Calculated properties

| crystal | space group | case | functional | average DOS within approximately ±0.4 eV of the Fermi level [states/eV per atom] |
|---|---|---|---|---|
| MgPt4PdSb | P4/mmm | neutral antimony antisite on the platinum site, supercell size: 28 atoms | MS-PBEl | 0.337 |